Calculated properties

Q: What does r2SCAN meta-GGA give for Mg3Au2Ga2 (Cmmm)?
A: The nearest-neighbour Ga–Ga distance is 2.48 Å, the first-neighbor distance r(Au–Ga) is 2.75 Å, the first-neighbor distance r(Mg–Ga) is 2.86 Å and the nearest-neighbour Mg–Mg distance is 2.94 Å.

Q: What does r2SCAN meta-GGA give for Hf4Zr6Rh9AuPb2Bi8 (P-4)?
A: The shear modulus G is 55 GPa and the Young's modulus of elasticity is 145 GPa.

Task: estimate the r2SCAN meta-GGA result for V3Mn4Fe (P4/mmm).
Answer: computed electronic band gap 0.00 eV

Task: estimate the r2SCAN meta-GGA result for ErCo3Si2 (Imma).
Answer: first-neighbor distance r(Co–Si) 2.27 Å and first-neighbor distance r(Er–Co) 2.91 Å

Q: What does r2SCAN+rVV10 shifted to the HSE06 gap give for C10H8F3NO3S (P21)?
A: The direct optical absorption onset E_onset at 1 μm⁻¹ is 5.40 eV, the computed onset–gap separation (E_onset − E_gap) is 0.07 eV, the direct optical absorption onset E_onset at 10 μm⁻¹ is 5.41 eV, the absorption coefficient at 589 nm from direct transitions is 0.00 per μm and the ideal PCE at 0.5 μm absorber thickness (direct transitions only) is 0.0 %.

Q: What does r2SCAN meta-GGA give for TiTa3Ru4 (Pmmm)?
A: The fractional change in magnetic moment per fractional change in volume is 5.51 and the B is 252 GPa.

Task: estimate the r2SCAN meta-GGA result for Cu4ZrS4 (I-42m).
Answer: shear modulus G 35.5 GPa, Young's modulus of elasticity 92.8 GPa, Poisson ratio 0.31, calculated density 4.76 g cm⁻³, B 80.3 GPa and AU 0.21

Q: What does r2SCAN+rVV10 give for Ca2CeN2 (R-3m)?
A: The mean Bader atomic volume of calcium is 22.0 Å^3, the mean Bader atomic volume of cerium is 17.6 Å^3 and the mean Bader atomic volume of nitrogen is 17.8 Å^3.

Q: What does r2SCAN+U+rVV10 give for AgCrF6 (P-1)?
A: The magnetic moment per atom is 0.12 Bohr magnetons per atom.

Task: estimate the PET-OMat-S (machine-learned potential) result for Ni2Co3Pd (P-6m2) (-1% biaxial strain in the (11-20) plane).
Answer: lowest q = 0 optical phonon frequency ν_opt (minus sign if imaginary) 70.71 cm⁻¹

Q: What does r2SCAN+U give for MnSnSb2O8 (Cmmm)?
A: The magnetic moment per atom is 0.00 Bohr magnetons per atom.

Task: estimate the r2SCAN meta-GGA result for NiAs-type TiS (+1.5% shear strain between [11-20] and [1-100]).
Answer: electronic DOS in a window of about ±0.2 eV centered on the Fermi energy 0.608 states/eV per atom, average vF 2.736 10⁵ m/s, energy difference ΔE with respect to the unstrained lattice 0.383 meV/atom and shearing stress 0.719 GPa